Computed values

| formula | symmetry | functional | result |
|---|---|---|---|
| ZrGeP | P4/nmm | DFT (r2SCAN) | unit cell volume 107.8 Å³; number of formula units Z 2 |
| SrNi2In2 | C2/m, monoclinic | hybrid DFT (HSE06) | unit cell volume 214.4 Å³; number of atoms in the cell 10 |
| NbNi2Al | P4/mmm | DFT (r2SCAN) | unit cell volume 51.39 Å³; number of formula units Z 1 |
| Li4CuAgGe2 | R-3m | r²SCAN+rVV10 | unit cell volume (hexagonal axes) 673.4 Å³; number of formula units Z 6 |